DFT results

r2SCAN+U shifted to the HSE06 gap gives Mn2InPaO6 [R3] a n(E ⊥ c) at 589 nm of 2.09 and a refractive index along the c axis at 589 nm of 2.05.
r2SCAN shifted to the HSE06 gap predicts that monoclinic Bi₂Ge₃S₆ [C2/m] has a refractive index n for 589 nm light polarised at 12° to the c axis of 3.93, a refractive index at 589 nm in a direction 14° from the a axis of 4.79 and a n_b(589 nm) of 4.98.